Calculated properties

When C18H15ClN2 (space group P-1) is calculated with r2SCAN+rVV10, the n-type DOS effective mass is 10 mₑ, the conduction band effective density of states Nc at 300 K is 8e+20 per cm³, the energy difference between the first and second conduction bands is 0.09 eV, the effective mass (holes) is 4.8 mₑ, the density-of-states mass md* for holes is 5.4 mₑ and the effective DOS Nv (T = 300 K) is 3.2e+20 per cm³. We ran r2SCAN+rVV10 on LaInSn2Br8 (space group P2/m) and found that its n-type DOS effective mass is 2.3 mₑ, its conduction band effective density of states Nc at 300 K is 8.5e+19 per cm³, its energy difference between the first and second conduction bands is 0.32 eV, its effective mass (holes) is 0.84 mₑ, its density-of-states mass md* for holes is 1.4 mₑ and its effective DOS Nv (T = 300 K) is 3.9e+19 per cm³. When Ba2ScPuO6 (space group Fm-3m) is calculated with r2SCAN, the n-type DOS effective mass is 11 mₑ, the conduction band effective density of states Nc at 300 K is 9.1e+20 per cm³, the energy of the next same-spin conduction band above the lowest conduction band is 0.58 eV, the energy distance to the bottom of the conduction band of opposite spin is 0.89 eV, the effective mass (holes) is 4.9 mₑ and the density-of-states mass md* for holes is 5.9 mₑ. When C36H29N3O8 (space group P1) is calculated with r2SCAN+rVV10, the n-type DOS effective mass is 2.7 mₑ, the conduction band effective density of states Nc at 300 K is 1.1e+20 per cm³, the energy difference between the first and second conduction bands is 1.73 eV, the density-of-states mass md* for holes is 17 mₑ, the effective DOS Nv (T = 300 K) is 1.7e+21 per cm³ and the ΔE(VB1–VB2) is 0.17 eV. We ran r2SCAN+U+rVV10 on RbSrVCl6 (space group P312) and found that its n-type DOS effective mass is 5.3 mₑ, its conduction band effective density of states Nc at 300 K is 3.1e+20 per cm³, its energy of the next same-spin conduction band above the lowest conduction band is 1.48 eV, its energy distance to the bottom of the conduction band of opposite spin is 1.22 eV, its effective mass (holes) is 13 mₑ and its density-of-states mass md* for holes is 7.9 mₑ. We ran r2SCAN on Ca3Al2(SeO3)6 (space group R-3c) and found that its n-type DOS effective mass is 1.7 mₑ, its conduction band effective density of states Nc at 300 K is 5.7e+19 per cm³, its energy difference between the first and second conduction bands is 0.00 eV, its effective mass (holes) is 13 mₑ, its density-of-states mass md* for holes is 12 mₑ and its effective DOS Nv (T = 300 K) is 1.1e+21 per cm³. When C16H14N2O3S2 (space group P-1) is calculated with r2SCAN+rVV10, the n-type DOS effective mass is 9.7 mₑ, the conduction band effective density of states Nc at 300 K is 7.6e+20 per cm³, the energy difference between the first and second conduction bands is 0.01 eV, the effective mass (holes) is 8.6 mₑ, the density-of-states mass md* for holes is 8.9 mₑ and the effective DOS Nv (T = 300 K) is 6.6e+20 per cm³. We ran r2SCAN+rVV10 on Fr2NaSbCl6 (space group Fm-3m) and found that its n-type DOS effective mass is 1.6 mₑ, its conduction band effective density of states Nc at 300 K is 5.2e+19 per cm³, its energy difference between the first and second conduction bands is 0.70 eV, its effective mass (holes) is 2.5 mₑ, its density-of-states mass md* for holes is 8.3 mₑ and its effective DOS Nv (T = 300 K) is 6e+20 per cm³. We ran r2SCAN+rVV10 on C16H26N2S2 (space group P-1) and found that its n-type DOS effective mass is 4.5 mₑ, its conduction band effective density of states Nc at 300 K is 2.4e+20 per cm³, its energy difference between the first and second conduction bands is 0.86 eV, its effective mass (holes) is 6.4 mₑ, its density-of-states mass md* for holes is 5.3 mₑ and its effective DOS Nv (T = 300 K) is 3.1e+20 per cm³. We ran r2SCAN on LiSrGdS3 (space group C2/m) and found that its n-type DOS effective mass is 0.51 mₑ, its conduction band effective density of states Nc at 300 K is 9.2e+18 per cm³, its energy of the next same-spin conduction band above the lowest conduction band is 0.80 eV, its effective mass (holes) is 1.5 mₑ, its density-of-states mass md* for holes is 2.9 mₑ and its effective DOS Nv (T = 300 K) is 1.2e+20 per cm³. When C10H7Br5O (space group P-1) is calculated with r2SCAN+rVV10, the n-type DOS effective mass is 5.0 mₑ, the conduction band effective density of states Nc at 300 K is 2.8e+20 per cm³, the energy difference between the first and second conduction bands is 0.08 eV, the effective mass (holes) is 5.5 mₑ, the density-of-states mass md* for holes is 7.3 mₑ and the effective DOS Nv (T = 300 K) is 5e+20 per cm³. We ran r2SCAN+rVV10 on BaAg2Te2 (space group P-1) and found that its n-type DOS effective mass is 0.21 mₑ, its conduction band effective density of states Nc at 300 K is 2.4e+18 per cm³, its energy difference between the first and second conduction bands is 0.10 eV, its effective mass (holes) is 0.71 mₑ, its density-of-states mass md* for holes is 1.6 mₑ and its effective DOS Nv (T = 300 K) is 4.9e+19 per cm³. We ran r2SCAN on Dy2ZnS4 (space group Pnma) and found that its n-type DOS effective mass is 0.95 mₑ, its conduction band effective density of states Nc at 300 K is 2.3e+19 per cm³, its energy difference between the first and second conduction bands is 0.00 eV, its effective mass (holes) is 0.85 mₑ, its density-of-states mass md* for holes is 0.94 mₑ and its effective DOS Nv (T = 300 K) is 2.3e+19 per cm³. When CuAu-ordered In0.5Ga0.5P (space group P-4m2) is calculated with r2SCAN, the n-type DOS effective mass is 0.12 mₑ, the conduction band effective density of states Nc at 300 K is 9.8e+17 per cm³, the energy difference between the first and second conduction bands is 0.56 eV, the effective mass (holes) is 0.39 mₑ, the density-of-states mass md* for holes is 0.90 mₑ and the effective DOS Nv (T = 300 K) is 2.1e+19 per cm³. When TlPdF3 (space group Pm-3m) is calculated with r2SCAN, the n-type DOS effective mass is 2.3 mₑ, the conduction band effective density of states Nc at 300 K is 8.5e+19 per cm³, the energy of the next same-spin conduction band above the lowest conduction band is 0.88 eV, the effective mass (holes) is 0.97 mₑ, the density-of-states mass md* for holes is 9.7 mₑ and the effective DOS Nv (T = 300 K) is 7.5e+20 per cm³. When CsKGeSe2S (space group C2/m) is calculated with r2SCAN+rVV10, the n-type DOS effective mass is 1.2 mₑ, the conduction band effective density of states Nc at 300 K is 3.2e+19 per cm³, the energy difference between the first and second conduction bands is 0.66 eV, the effective mass (holes) is 2.2 mₑ, the density-of-states mass md* for holes is 3.5 mₑ and the effective DOS Nv (T = 300 K) is 1.7e+20 per cm³. We ran r2SCAN+rVV10 on FrK2Ag3Bi2 (space group R-3m) and found that its n-type DOS effective mass is 0.26 mₑ, its conduction band effective density of states Nc at 300 K is 3.3e+18 per cm³, its energy difference between the first and second conduction bands is 0.87 eV, its effective mass (holes) is 0.55 mₑ, its density-of-states mass md* for holes is 3.7 mₑ and its effective DOS Nv (T = 300 K) is 1.8e+20 per cm³. When 2H-barium nickelate is calculated with r2SCAN+U, the n-type DOS effective mass is 6.7 mₑ, the conduction band effective density of states Nc at 300 K is 4.3e+20 per cm³, the energy difference between the first and second conduction bands is 0.00 eV, the effective mass (holes) is 3.6 mₑ, the density-of-states mass md* for holes is 5.6 mₑ and the effective DOS Nv (T = 300 K) is 3.4e+20 per cm³. When Ba4Nb2O9 (space group P63/m) is calculated with r2SCAN, the n-type DOS effective mass is 2.6 mₑ, the conduction band effective density of states Nc at 300 K is 1.1e+20 per cm³, the energy difference between the first and second conduction bands is 0.03 eV, the effective mass (holes) is 6.6 mₑ, the density-of-states mass md* for holes is 14 mₑ and the effective DOS Nv (T = 300 K) is 1.3e+21 per cm³. We ran r2SCAN+rVV10 on ErHBrCl (space group P-3m1) and found that its n-type DOS effective mass is 4.4 mₑ, its conduction band effective density of states Nc at 300 K is 2.3e+20 per cm³, its energy difference between the first and second conduction bands is 0.03 eV, its effective mass (holes) is 1.6 mₑ, its density-of-states mass md* for holes is 2.3 mₑ and its effective DOS Nv (T = 300 K) is 8.7e+19 per cm³. We ran r2SCAN on Ba2PuSbO6 (space group I4/m) and found that its n-type DOS effective mass is 5.8 mₑ, its conduction band effective density of states Nc at 300 K is 3.5e+20 per cm³, its energy of the next same-spin conduction band above the lowest conduction band is 0.22 eV, its energy distance to the bottom of the conduction band of opposite spin is 0.47 eV, its density-of-states mass md* for holes is 38 mₑ and its effective DOS Nv (T = 300 K) is 5.8e+21 per cm³. When RbCu2MoBr8 (space group P-1) is calculated with r2SCAN+U+rVV10, the n-type DOS effective mass is 5.3 mₑ, the conduction band effective density of states Nc at 300 K is 3e+20 per cm³, the energy of the next same-spin conduction band above the lowest conduction band is 0.12 eV, the effective mass (holes) is 4.9 mₑ, the density-of-states mass md* for holes is 7.6 mₑ and the effective DOS Nv (T = 300 K) is 5.2e+20 per cm³. When Ba2MoO3F4 (space group Cc) is calculated with r2SCAN, the n-type DOS effective mass is 5.4 mₑ, the conduction band effective density of states Nc at 300 K is 3.2e+20 per cm³, the energy difference between the first and second conduction bands is 0.08 eV, the effective mass (holes) is 12 mₑ, the density-of-states mass md* for holes is 13 mₑ and the effective DOS Nv (T = 300 K) is 1.2e+21 per cm³. We ran r2SCAN+rVV10 on Rb2VBrCl6 (space group C2) and found that its n-type DOS effective mass is 7.6 mₑ, its conduction band effective density of states Nc at 300 K is 5.3e+20 per cm³, its energy of the next same-spin conduction band above the lowest conduction band is 0.17 eV, its effective mass (holes) is 46 mₑ, its density-of-states mass md* for holes is 14 mₑ and its effective DOS Nv (T = 300 K) is 1.3e+21 per cm³.